When sphalerite-type cadmium(II) selenide ((110)-plane biaxial strain: +2%, cell clamped out of plane) is calculated with HSE, the theoretical band gap is 1.3 eV. Measurements on unstrained CdSe (zincblende, F-43m) find a band gap of 1.7 eV (300 K). When Al$_7$Mn$_4$Te$_{16}$Y in #81 is calculated with HSE, the theoretical band gap is 1.9 eV.